Computed values

At the r²SCAN level, ZrMn3 (space group R-3m) shows a nearest-neighbour spacing d(Mn–Mn) of 2.53 Å and a Zr–Mn nearest-neighbor distance of 2.93 Å.